First-principles data

crystal, space group, case, method, remark, result
Co₃In₂IrTi₂, "P4/nmm, tetragonal", -, r²SCAN, -, net spin moment 0.1 Bohr magnetons per atom
B-Ho₂O₃, -, at 300 K, r²SCAN, -, lattice thermal conductivity 4.2 W/(m K); κL (isotopically pure) 4.2 W/(m K); κph with boundary scattering for 100 nm grains 3.0 W/(m K); thermal diffusivity due to phonons 1.7 mm²/s; ρc_v 2.52 MJ/(m³ K); Cv-weighted anharmonic phonon linewidth as % of frequency 3.5
FeFr₂Se₂, "Ibam, orthorhombic", -, r2SCAN+rVV10, -, electric field gradient Vzz at Fr -10.9 ×10²¹ V/m²; asymmetry parameter of the electric field gradient at Fr 0.07; electric field gradient Vzz at Fe -0.54 ×10²¹ V/m²; asymmetry parameter of the electric field gradient at Fe 0.67; electric field gradient Vzz at Se -5.38 ×10²¹ V/m²; asymmetry parameter of the electric field gradient at Se 0.48
In₂Mg₂Se₅, "P3̄m1, trigonal", -, rev-vdW-DF2, doubtful: two programs disagree under rev-vdW-DF2, calculated electronic band gap 0.5 eV
Al₃AsGaSb₃, "Pmm2, orthorhombic", -, GGA-PBEsol, without LO-TO splitting, ω_max(Γ) 341 1/cm
As₂PtRb₂, "Cmcm, orthorhombic", n-type conduction, r2SCAN+SOC, "The undoped crystal's own electrons and holes change the coefficient by 10 μV/K or more up to 10¹⁹ per cm³ at 600 K and up to 10²⁰ at 900 K, and the second set's often at heavier doping and lower temperature too. Those values hang on the gap, and on giving electrons and holes the same relaxation time. r2SCAN usually makes a gap too narrow", thermopower at 300 K for a doping level of 1e+18 cm⁻³ -633 uV/K; thermopower at 300 K for a doping level of 1e+19 cm⁻³ -435 uV/K; thermopower at 300 K for a doping level of 1e+20 cm⁻³ -241 uV/K; thermopower at 300 K for a doping level of 1e+21 cm⁻³ -72 uV/K
CuS₃SrY, "Pnma, orthorhombic", at 600 K, r²SCAN, -, median heat-carrier speed in the most thermally conductive direction 1.9 km s⁻¹; τ_median of heat carriers along the axis of largest κ 3.2 ps
Nb₄RuTa₄, "I4/mmm, tetragonal", -, r²SCAN, -, real part of the dielectric function at 633 nm 0.39; imaginary permittivity ε″ at 633 nm 26